{"compound": "Cs3Ce3MnS8", "space_group": "R-3m", "method": "r2SCAN+rVV10", "Cs 5p orbital occupancy per atom": 6.0, "centroid of the occupied Cs 5p PDOS (EF = 0) [eV]": -8.92, "Ce 5d orbital occupancy per atom": 2.0, "Ce 4f orbital occupancy per atom": 1.0, "centroid of the occupied Ce 4f PDOS (EF = 0) [eV]": -1.18, "Mn 3d orbital occupancy per atom": 5.3}
{"compound": "CaZn4Ga3", "space_group": "P4/mmm", "method": "r2SCAN", "elastic stiffness constant C11 [GPa]": 122, "elastic stiffness constant C12 [GPa]": 25.1, "elastic stiffness constant C13 [GPa]": 51.4, "elastic stiffness constant C33 [GPa]": 114, "elastic stiffness constant C44 [GPa]": 27.6, "elastic stiffness constant C66 [GPa]": 20.4}
{"compound": "SrMgSi2O6", "space_group": "C2/c", "method": "HSE06", "calculated minimum direct band gap [eV]": 6.87}
{"compound": "ScIn2Ga2N5", "space_group": "Imm2", "method": "PBEsol", "V/N [A^3/atom]": 13.5}